r2SCAN+U predicts that K₂FePuO₆ (Fm3̄m) has a mean electron mass of 3.50 m_e.
DFT-r2SCAN predicts that Rb2Th(BO3)2 (R-3m) has a mean electron mass of 0.50 m_e.
r2SCAN+rVV10 predicts that CsP₁₅ (P1̄) has a mean electron mass of 1.20 m_e.
DFT-PBEsol gives CuInSiS4 (I-4) a mean electron mass of 0.26 m_e.
DFT-r2SCAN predicts that Y₂CuS₄ (P2₁/c) has a mean electron mass of 2.00 m_e.
optB88-vdW gives C₂₆H₂₆S₂ (P1̄) (P = 1 GPa) (remark: doubtful) a mean electron mass of 3.06 m_e.
MGGAC predicts that tetragonal CHN has a mean electron mass of 1.06 m_e.
HISS predicts that CdZn2HgSTe3 (Amm2) has a mean electron mass of 0.15 m_e.
r2SCAN+D3(BJ) gives FrLuO₂ (P6₃/mmc) a mean electron mass of 0.39 m_e.
DFT-HSE06 gives In3Al4P4As3 (R3m) a mean electron mass of 0.35 m_e.
DFT-r2SCAN gives CsHgScF6 (P312) a mean electron mass of 1.00 m_e.
r2SCAN+rVV10 gives Ba₂MnZrS₅ (Cmc2₁) a mean electron mass of 0.65 m_e.